First-principles data

r²SCAN predicts that Co₅RhIr₄ (P1̄, triclinic) (remark: metallic, and in good metals electrons carry most of the heat) has a Pugh ratio (K/G) of 1.76, a longitudinal sound velocity of 5.38 km/s, a shear-wave speed c_s of 3.05 km/s, a Debye velocity of 3.40 km/s, a θ_Debye of 434 K and a κ_min of 1.2 W/mK.
r2SCAN+U gives WP₂O₇ (P2₁, monoclinic) a Pugh ratio (K/G) of 1.97, a longitudinal sound velocity of 5.19 km/s, a shear-wave speed c_s of 2.85 km/s, a Debye velocity of 3.18 km/s, a θ_Debye of 394 K and a κ_min of 1.1 W/mK.
r²SCAN predicts that Ti₂Fe₂RhPtAl₂ (P4̄m2, tetragonal) (remark: metallic, and in good metals electrons carry most of the heat) has a Pugh ratio (K/G) of 2.10, a longitudinal sound velocity of 5.77 km/s, a shear-wave speed c_s of 3.11 km/s, a Debye velocity of 3.48 km/s, a θ_Debye of 435 K and a κ_min of 1.2 W/mK.
r²SCAN gives ScBe13 (Fm-3c) (remark: metallic, and in good metals electrons carry most of the heat) a Pugh ratio (K/G) of 0.91, a longitudinal sound velocity of 11.5 km/s, a shear-wave speed c_s of 7.70 km/s, a Debye velocity of 8.42 km/s, a θ_Debye of 1204 K and a κ_min of 3.5 W/mK.
r²SCAN predicts that Zn3Sb4O6F6 (I-43m) has a Pugh ratio (K/G) of 2.73, a longitudinal sound velocity of 4.71 km/s, a shear-wave speed c_s of 2.34 km/s, a Debye velocity of 2.63 km/s, a θ_Debye of 322 K and a κ_min of 0.89 W/mK.
r2SCAN+U gives Mn₄OF₈ (Cc, monoclinic) a Pugh ratio (K/G) of 1.84, a longitudinal sound velocity of 3.94 km/s, a shear-wave speed c_s of 2.21 km/s, a Debye velocity of 2.46 km/s, a θ_Debye of 307 K and a κ_min of 0.81 W/mK.
r²SCAN predicts that Mg2HfZrN4 (P2/m) has a Pugh ratio (K/G) of 1.40, a longitudinal sound velocity of 7.43 km/s, a shear-wave speed c_s of 4.50 km/s, a Debye velocity of 4.97 km/s, a θ_Debye of 658 K and a κ_min of 1.8 W/mK.
r²SCAN predicts that Ba₂Cu₂AlF₁₁ (P3₂, trigonal) has a Pugh ratio (K/G) of 2.43, a longitudinal sound velocity of 4.45 km/s, a shear-wave speed c_s of 2.29 km/s, a Debye velocity of 2.57 km/s, a θ_Debye of 320 K and a κ_min of 0.88 W/mK.